Calculated properties

At the DFT (r2SCAN) level, NiPtAl in #107 shows a N(E_F) including spin-orbit coupling of 0.42 per eV per atom and a SOC-corrected cohesive energy of 5.07 eV atom⁻¹.